| Crystal | Symmetry | Method | Result |
|---|---|---|---|
| Ga9Ge2BiAs6 | Imm2 | r²SCAN | unit cell volume (36 atoms) 854.6 Å³; volume per atom 23.74 Å³ |
| BaZn3 | P63/mmc, No. 194 | r²SCAN | unit cell volume (8 atoms) 205.4 Å³ |
| WC-type niobium nitride | - | CHGNet 0.3.0 (machine-learned potential) | unit cell volume 22.23 Å³; number of formula units Z 1 |
| GeSi11C12 | R3m | HSE06+D3 | unit cell volume (hexagonal axes) 733.0 Å³; number of atoms in the cell 72 |
| CuTiO2 | R-3m | PBEsol | unit cell volume (hexagonal axes) 131.0 Å³; number of formula units Z 3 |
| Ba2PdGe | R3m, No. 160 | optB86b-vdW | unit cell volume (hexagonal axes) 449.1 Å³; number of formula units Z 3; volume per atom 37.42 Å³ |
| Sn2GeSeTe2 | P-3m1, No. 164 | SCAN | unit cell volume (Z = 1) 169.8 Å³ |
| Rb2PbCdCl6 | P4/mmm, No. 123 | SevenNet-l3i5 (machine-learned potential) | unit cell volume 335.5 Å³; number of formula units Z 1 |
| YInN2 | P4/mmm | SevenNet-0 (machine-learned potential) | unit cell volume (Z = 1) 55.89 Å³ |
| BeCN2 | I-42d | PET-MAD-S 1.6 (machine-learned potential) | unit cell volume 302.4 Å³; number of formula units Z 8 |
| TaWMoP3 | Amm2, No. 38 | PET-OMat-S (machine-learned potential) | unit cell volume 180.2 Å³; number of formula units Z 2 |
| Ag2CdSiS2Se2 | Fmm2 | PET-OMat-S (machine-learned potential) | unit cell volume 786.8 Å³; number of atoms in the cell 32 |
| Ca2TiO4 | I4/mmm, No. 139 | r2SCAN+rVV10 | unit cell volume (14 atoms) 171.6 Å³ |
| In6P3AsSb2 | P3m1, No. 156 | PET-OMAD-S (machine-learned potential) | unit cell volume 345.0 Å³; number of formula units Z 1 |
| Al3SbTe2Se | Pca21, No. 29 | r2SCAN+rVV10 | unit cell volume (28 atoms) 841.4 Å³; volume per atom 30.05 Å³ |
| Ag5B3 | I4/mcm, No. 140 | r²SCAN | unit cell volume 423.7 Å³; number of atoms in the cell 32; volume per atom 13.24 Å³ |